With r²SCAN, we obtain for SrAg2GeS2Se2 [P21212] a conduction-band effective mass of 0.24 mₑ. Calculations on orthorhombic SrCaCdAsSb [Cmc2₁] (+1% uniaxial strain along [100]) with MACE-MPA-0 (machine-learned potential) (remark: without LO-TO splitting) yield a highest optical phonon frequency at Γ of 200 cm⁻¹. Calculations on a PdS(101)/cubic LaAlO₃(110) junction with r2SCAN+rVV10 with HSE06 band edges yield a hole barrier from the film into the substrate of 2.26 eV and an electron barrier from the substrate into the film of -1.73 eV. With r²SCAN, we obtain for tetragonal Ni₁₂RhGa₃ [P4/mmm] a magnetic moment at the Rh site of 0.90 μ_B. With r2SCAN shifted to the HSE06 gap, we obtain for Na2BO2(OH) [Pnma] a real part of the refractive index for E ∥ a at 589 nm of 1.54, a refractive index along the b axis at 589 nm of 1.47 and a refractive index n in the crystallographic c direction at λ = 589 nm of 1.55. With r2SCAN+rVV10, we obtain for monoclinic KNaPuSe₃ [P2₁/m] a V_zz(K) of -1.42 ×10²¹ V/m², a η_Q(K) of 0.29, an absolute value of eQV_zz/h at the potassium nucleus of 2.07 MHz, a highest zero-field quadrupole resonance frequency of the K nuclei of 1.05 MHz, a V_zz(Na) of -0.104 ×10²¹ V/m² and a η_Q(Na) of 0.84. With r2SCAN + SOC, we obtain for Cu2ZnSiSeS3 [Cm] an intrinsic Seebeck coefficient at 900 K of -550 μV K⁻¹. With r2SCAN+rVV10 with HSE06 band edges, we obtain for PbTe(110) contacted by PrHg(110) (remark: this method failed a lab check: a barrier's change between two metals on one substrate; 4f levels left out) a p-SBH of 0.758 eV.